Simulation summary

We ran r2SCAN+rVV10 on MgInGaTe4 (space group I-4) and found that its unit cell volume is 466.5 Å³ and its number of atoms in the cell is 14.
When Gd2MnN3 (space group Immm) is calculated with DFT-r2SCAN, the unit cell volume is 159.5 Å³ and the number of atoms in the cell is 12.
When TaSe4 (space group P4/mcc) is calculated with MACE-MPA-0 (machine-learned potential), the unit cell volume is 229.7 Å³, the number of formula units Z is 2 and the volume per atom is 22.97 Å³.
When Li2PtSb (space group F-43m) is calculated with DFT-r2SCAN, the unit cell volume is 251.0 Å³ and the number of atoms in the cell is 16.
When V2RuPt (space group Cmmm) is calculated with SevenNet-0 (machine-learned potential), the cell volume V (Z = 4) is 224.8 Å³ and the volume per atom is 14.05 Å³.
We ran DFT (LDA) on AlBNP (space group R3m) and found that its volume of the unit cell (hexagonal axes, 12 atoms) is 135.1 Å³ and its volume per atom is 11.25 Å³.
When 3R-cuprous chromite is calculated with r2SCAN+U, the unit cell volume (hexagonal axes) is 130.8 Å³ and the number of formula units Z is 3.
We ran DFT-r2SCAN on CsCdInP2 (space group C2/m) and found that its conventional cell volume is 619.9 Å³ and its number of formula units Z is 4.
We ran DFT-PBEsol on Cu3BiTe4 (space group C2/m) and found that its unit cell volume is 380.4 Å³ and its number of atoms in the cell is 16.
When IrCuAl2 (space group Cmme) is calculated with DFT-HSE06, the cell volume is 212.9 Å³, the number of atoms in the cell is 16 and the volume per atom is 13.31 Å³.
When Zr3Sb2O3 (space group Cmcm) is calculated with SevenNet-l3i5 (machine-learned potential) (remark: doubtful: it relaxed to a cell whose proportions differ from the given one's by over 8%), the volume of the unit cell is 743.0 Å³ and the number of formula units Z is 4.
When Hf4Ni4Si3Ge (space group P-43m) is calculated with MACE-MPA-0 (machine-learned potential), the cell volume V is 194.0 Å³ and the number of formula units Z is 1.
When Li2V4O9 (space group C2/c) is calculated with PBE+U, the unit cell volume is 613.8 Å³, the number of atoms in the cell is 60 and the volume per atom is 10.23 Å³.
We ran r2SCAN+SOC on Pt5Zn3 (space group Pbam) and found that its unit cell volume (Z = 2) is 231.8 Å³.
When ordered Mg2Si0.5Ge0.5 (space group P4/mmm) is calculated with MACE-MPA-0 (machine-learned potential), the cell volume (6 atoms) is 129.2 Å³ and the volume per atom is 21.54 Å³.
When Li4Sc2Nb2C3 (space group P-3m1) is calculated with DFT-r2SCAN, the unit cell volume (Z = 1) is 185.4 Å³ and the volume per atom is 16.85 Å³.